## CsF₆NiTl (space group Imma)
r2SCAN+U shifted to the HSE06 gap results
absorption threshold for vertical transitions at α = 1 μm⁻¹: 3.58 eV
theoretical onset energy in excess of the band gap E_g: 0.47 eV
absorption threshold for vertical transitions at α = 10 μm⁻¹: 5.46 eV
direct optical absorption coefficient α at λ = 589 nm: 0.00 per μm
η_max of an ideal 0.5 μm thick solar cell (direct transitions only): 1.2 %

## Al₂InS₈Sr₂V (space group P4̄2m)
r²SCAN results
mean atomic volume: 24.9 Å³/atom

## Ag2TiSe3 (space group Imm2)
r²SCAN results
theoretical E_gap: 1.01 eV

## O₁₂Ti₃Y₄ (space group P1̄)
r²SCAN results
Frohlich constant for electrons: 9.12
Fröhlich α (holes): 5.76
averaged LO-phonon energy E_LO: 74 meV

## SnGe5 (space group P-4m2)
r²SCAN results
softest optical mode frequency at q = 0 (negative if unstable): 47.26 cm-1
Tr(κ_L)/3 at 300 K: 24.50 W m⁻¹ K⁻¹
κ_lat ⊥ c at 300 K: 27.74 W m⁻¹ K⁻¹
phonon thermal conductivity along the c-axis at 300 K: 18.03 W m⁻¹ K⁻¹
average κ_L at 300 K (isotopically pure): 26.85 W m⁻¹ K⁻¹

## a-Hf–Al–O–N (21.6 at.% Hf, 16.3 at.% Al, 50.9 at.% O and 11.2 at.% N)
r2SCAN with HSE06's shift results
remark: a learned potential made the glass
theoretical band gap energy by the Tauc method: 4.340 eV
refractive index at a wavelength of 633 nm: 2.061

## FeTi2O5 (space group Cmcm)
r2SCAN+U results
remark: without LO-TO splitting
ω_max(Γ): 764 cm-1

## B₆Ba (space group Pm3̄m)
r²SCAN results
T_vis (daylight, 10 nm thick film): 55 %
−ε_1/ε_2 at 800 nm: 0.00
reflectance at 800 nm: 29 %
reflectance contrast between polarisations at 800 nm: 0 points

## CaF₄Sr (space group I4₁/amd), T = 600 K
r²SCAN results
lattice contribution to the thermal conductivity: 2.5 W m⁻¹ K⁻¹
k_L (no isotope scattering): 2.5 W m⁻¹ K⁻¹
lattice thermal conductivity of a polycrystal with 100 nm grains: 2.2 W m⁻¹ K⁻¹
lattice thermal diffusivity (D_lat): 0.92 mm²/s
isochoric heat capacity Cv: 2.72 MJ/(m³ K)
heat-capacity-weighted anharmonic phonon linewidth as a percentage of frequency: 7.2

## MgO (space group Fm-3m)
HSE06 results
theoretical E_gap: 6.54 eV
experiment: band gap = 8.0 eV (probably optical gap)

## Sr2RhHfO6 (space group C2/m), (100) surface
r²SCAN results
surface energy: 1.33 J/m2

## CrFe2Rh9 (space group P4/mmm)
r²SCAN results
shear modulus of elasticity: 128 GPa
elastic modulus (E): 327 GPa
Poisson ratio (ν): 0.27
density ρ: 11.2 g cm⁻³
modulus of hydrostatic compression: 241 GPa
universal elastic anisotropy (A_U): 0.65

## Ga₂Na₈O₇ (space group P2₁/c), Mg_Ga defect, Wyckoff 4e, x = 0.19, y = 0.72, z = 0.15
r2SCAN with HSE06 band edges results
remark: further charges may be stable
ZPL of the conduction-band-to-defect transition (initial charge state 0): 2.04 eV
structural relaxation energy after a defect of charge 0 captures an electron: 0.97 eV
mean phonon energy ħω for electron capture at q = 0: 48 meV
lower bound on the electron–phonon coupling strength (Huang–Rhys S) for electron capture at defect charge 0: 20.2
classical ΔE_b for nonradiative electron capture at charge 0: 0.29 eV
PL peak position for radiative electron capture by the 0 charge state: 1.07 eV

## FeLaNi₂ (space group P6₃/mmc)
r²SCAN results
closest Fe–Ni contact distance: 2.40 Å
closest La–Ni contact distance: 2.82 Å

## AuGeSe₃ (space group C2/m)
r2SCAN+rVV10 results
bulk modulus B_0: 30 GPa

## Mg2ZnCdSe4 (space group Cm), +3% biaxial strain in the (010) plane
PBEsol results
mean atomic volume: 26.5 Å³/atom

## AuSbSr₂ (space group Fm3̄m), electron transport
HSE06 + SOC results
thermopower S with 1e+18 carriers/cm³ at 600 K: -623 μV/K
thermopower S with 1e+19 carriers/cm³ at 600 K: -438 μV/K
thermopower S with 1e+20 carriers/cm³ at 600 K: -259 μV/K
thermopower S with 1e+21 carriers/cm³ at 600 K: -118 μV/K

## Y2ScCBi (space group P4/mmm)
r²SCAN results
Sc spin moment magnitude (with SOC): 0.15 μB

## SeSi₃Y₄ (space group I4/mmm)
r²SCAN results
transport spin polarization (negative if minority spins dominate): 0.00 %
lowest Drude plasma frequency in any crystal direction: 3.47 eV
largest principal plasma frequency: 3.92 eV
ρλ figure of merit: 17.1 10⁻¹⁶ Ω m²
resistivity–mean free path product along the most favorable axis: 16.3 10⁻¹⁶ Ω m²
resistivity × electron MFP, worst axis: 19.0 10⁻¹⁶ Ω m²

## Nb2Zn3Al (space group R-3m)
r²SCAN results
average Bader volume of Nb: 17.1 Å³
average Bader volume of Zn: 15.2 Å³
average Bader volume of Al: 10.1 Å³

## Ba₇Cl₂F₁₂ (space group P6̄)
r²SCAN results
vibrational frequency with the highest IR intensity: 193 cm-1
intensity of the strongest IR band: 981 km/mol
total IR intensity: 4621 km/mol
highest polar LO phonon frequency: 355 cm-1

## Ca₂O₇P₂ (space group C2/m)
r²SCAN results
theoretical E_gap: 5.99 eV
experiment: Ca2O7P2 (phase not stated): optical gap = 8.3 eV

## antifluorite ORb₂
revPBE results
theoretical E_gap: 1.32 eV

## AuBiSSe (space group R3m), electron transport
HSE06 + SOC results
(PF/τ)_max (300 K): 2.8 ×10¹⁰ W/(m K² s)
(PF/τ)_max (600 K): 8.0 ×10¹⁰ W/(m K² s)
(PF/τ)_max (900 K): 14 ×10¹⁰ W/(m K² s)

## Sr4TaVO8 (space group Cmmm)
HSE06 results
electronic contribution to the dielectric constant: 4.00
refractive index: 2.00
refractive index anisotropy (Δn): 0.024
electronic zero-frequency reflectivity R(0): 0.111
α_el: 23.5 Å³ per formula unit

## AlAsInP (space group P3m1)
DD-r2SCANH results
theoretical minimum vertical band gap: 2.179 eV

## 3R-MoSe₂, Re_Mo defect
r2SCAN+rVV10 with HSE06 band edges results
(+/0) donor level above the valence band: 1.24 eV
(+/0) donor level below the conduction band: 0.17 eV

## Ba₂C₃ (space group I4̄3d)
r²SCAN results
magnetic moment: 0.00 μ_B/atom

## Ca₂Ge₃Pt₄Zn (space group P4̄m2)
r²SCAN results
formation energy from the elements: -0.84 eV per atom

## Cr₅B₃(112) on top of Li₃As(0001)
r2SCAN+rVV10 results
remark: this method failed a lab check: work of separation
separation work: 1.95 J/m2

## CrNiP₂Sr (space group I4̄m2), neutral V_Cr defect, supercell of 25 atoms
PBEsol+DMFT results
maximum long-time d-shell magnetic moment in the paramagnetic phase: 0.535 μB
largest instantaneous d-shell magnetic moment: 2.041 μB

## Br₂O₂Pb₄S (space group C2/m)
PBEsol results
bulk modulus B_0: 31 GPa